With r2SCAN+rVV10, we obtain for a (112)-oriented surface of Be2 Po1 Te1 in P-4m2, No. 115 a surface ionization energy of 5.17 eV.
With r2SCAN+D4, we obtain for a (10-2)-oriented surface of As1 Sb3 Te6 in P21/m, No. 11 a surface ionization energy of 4.74 eV.